{"compound": "Al3GaIn2Sb6", "space_group": "C2, monoclinic", "method": "PET-OMat-S+D3(BJ) (machine-learned potential)", "longitudinal speed of sound in a polycrystal [km/s]": 4.000, "transverse speed of sound in a polycrystal [km/s]": 2.201, "elastic Debye temperature [K]": 232.7}
{"compound": "zinc blende ZnO", "system": "under 6 GPa", "measured": "ZnO (wurtzite, P63mc) at ambient pressure: hole mass 0.59 m_e (single value)", "method": "r2SCAN", "hole mass (harmonic mean over directions) [m_e]": 0.517}
{"compound": "AuAsTe", "space_group": "P212121", "method": "r2SCAN+D4", "density [g/cm³]": 8.41}
{"compound": "CaC2O5", "space_group": "Fdd2, orthorhombic", "method": "r2SCAN", "density [g/cm³]": 2.66, "energy above competing phases [meV/atom]": 83, "cohesive energy [eV/atom]": 5.89}
{"compound": "La2Co17", "space_group": "R-3m", "method": "r2SCAN", "density [g/cm³]": 8.49, "energy above competing phases [meV/atom]": 29, "cohesive energy [eV/atom]": 4.63, "states at Fermi level [per eV per atom]": 0.95}
{"compound": "U3Ir4Ge4", "space_group": "P-4m2", "method": "r2SCAN", "calculated band gap [eV]": 0.00}
{"compound": "sinoite (Si2N2O)", "system": "(110) slab, 9.4 Å slab", "method": "PBE", "surface ionization energy [eV]": 6.67}
{"compound": "Ti3Ce2O9", "space_group": "P4/mmm, tetragonal", "method": "r2SCAN+U", "remark": "the magnetic order is undecided", "largest atomic moment [μB]": 0.95, "magnetisation [T]": 0.13, "lead of parallel spins over the best other order [meV per magnetic atom]": 0.0}
{"compound": "RhSeBr", "space_group": "P63mc, hexagonal", "method": "an independent-particle absorption spectrum (r2SCAN, shifted to HSE06's gap)", "remark": "by direct transitions alone, 0.30 eV above the indirect gap", "photon energy at which absorption reaches 1 per μm [eV]": 2.14}
{"compound": "ordered Ta0.5Nb0.5C", "space_group": "P-6m2, hexagonal", "method": "MACE-MPA-0 (machine-learned potential)", "lowest optical phonon at the zone centre (negative if imaginary) [cm⁻¹]": 116.6}
{"compound": "Cs2BaGe4", "space_group": "I-42m", "method": "r2SCAN", "net moment [μB per atom]": 0.00}
{"compound": "L12 ScPd3", "space_group": "Pm-3m", "method": "PET-OMAD-S (machine-learned potential)", "shear modulus (Hill average) [GPa]": 62.13, "Young's modulus (Hill average) [GPa]": 163.3, "elastic constant C11 [GPa]": 200.9, "elastic constant C12 [GPa]": 119.7, "elastic constant C44 [GPa]": 82.62, "Poisson's ratio (Hill average)": 0.315}
{"compound": "FeSrO2F", "space_group": "Ima2, orthorhombic", "method": "r2SCAN+U", "largest atomic moment [μB]": 3.79, "magnetisation [T]": 0.00, "lead of parallel spins over the best other order [meV per magnetic atom]": -292}
{"compound": "metacinnabar (HgS)", "measured": "HgS (cinnabar, P3121): bulk modulus 19.4 GPa (diamond-anvil powder XRD)", "method": "PBEsol", "bulk modulus [GPa]": 60}
{"compound": "rhombohedral Cr2S3", "space_group": "R-3", "measured": "density 3.92 g/cm³ (rhombohedral, theoretical density); Cr2S3 (phase not stated): cohesive energy 4.05 eV per atom (heats of formation)", "method": "r2SCAN", "density [g/cm³]": 3.86, "energy above competing phases [meV/atom]": -55, "cohesive energy [eV/atom]": 4.21}
{"compound": "PtRhCu2", "space_group": "P4mm, tetragonal", "method": "r2SCAN", "elastic constant C13 [GPa]": 184.6, "elastic constant C33 [GPa]": 227.3, "elastic constant C44 [GPa]": 115.4, "Drude plasma energy (mean over directions) [eV]": 5.518, "Drude plasma energy (in the basal plane) [eV]": 5.955, "Drude plasma energy (along c) [eV]": 4.518}
{"compound": "antifluorite Li2Te", "method": "LDA+SOC", "mean electron mass [electron masses]": 0.34}
{"compound": "IrAsSe", "space_group": "Pca21, orthorhombic", "method": "r2SCAN+rVV10", "energy of formation [eV per atom]": -0.63}
{"compound": "BiPO4", "space_group": "C2", "system": "gap: HSE06", "method": "the Bethe-Salpeter equation (on r2SCAN's bands)", "binding energy of the lowest singlet exciton by the Bethe-Salpeter equation [eV]": 0.398, "height of the first bright exciton above the lowest singlet [meV]": 0.000, "total oscillator strength of the first bright exciton [per nm³]": 1.94, "best-polarised oscillator strength of the first bright exciton [per nm³]": 5.8}
{"compound": "defect chalcopyrite Ga2CdTe4", "method": "r2SCAN", "calculated smallest direct gap [eV]": 1.640}
{"compound": "GaNiNa2F7", "space_group": "Imma, orthorhombic", "method": "r2SCAN+U", "density [g/cm³]": 3.79}
{"compound": "MgPd2Sn", "space_group": "P4/mmm", "method": "r2SCAN", "net moment [μB per atom]": 0.00}
{"compound": "TaAu3S4", "space_group": "R3, rhombohedral", "method": "r2SCAN+rVV10", "net moment [μB per atom]": 0.00}
{"compound": "AlInPAs", "space_group": "Pmm2, orthorhombic", "system": "(001) biaxial strain, ε = -1%", "method": "PET-OMAD-S (machine-learned potential)", "volume [Å³ per atom]": 23.8}
{"compound": "Al4GaW", "space_group": "P6322, hexagonal", "method": "r2SCAN", "resistivity at 300 K of a square wire 8 nm wide in r2SCAN [μΩ cm]": 32.4}
{"compound": "Pb3Sr5", "space_group": "I4/mmm, tetragonal", "method": "PBE", "shear modulus (Hill average) [GPa]": 13.07, "Young's modulus (Hill average) [GPa]": 32.46, "highest zone-centre vibration of the computed cell [cm⁻¹]": 155.4, "Poisson's ratio (Hill average)": 0.242, "longitudinal speed of sound in a polycrystal [km/s]": 2.605, "transverse speed of sound in a polycrystal [km/s]": 1.520}
{"compound": "ordered ZnSe0.5Te0.5", "space_group": "P-4m2, tetragonal", "system": "+3% uniaxial deformation along [001]", "method": "PBEsol", "mean transverse strain [%]": -1.060}
{"compound": "Al8Mn3O18", "space_group": "R-3, rhombohedral", "method": "r2SCAN", "energy of formation [eV per atom]": -2.86}
{"compound": "SnPb2IF5", "space_group": "Cm, monoclinic", "method": "r2SCAN+rVV10", "net moment [μB per atom]": 0.00}
{"compound": "rhombohedral FeF3", "method": "r2SCAN+U", "largest altermagnetic splitting [eV]": 0.14, "lead of the best altermagnetic order over the best other [meV per magnetic atom]": 41.4}
{"compound": "CrVO4-type TlPO4", "method": "PBEsol", "density [g/cm³]": 6.29}
{"compound": "Cs2KLuF6", "space_group": "Fm-3m", "method": "r2SCAN", "electronic permittivity": 2.16, "lowest optical vibration at Γ [cm⁻¹]": -33, "highest vibration at Γ, with the longitudinal shift [cm⁻¹]": 499}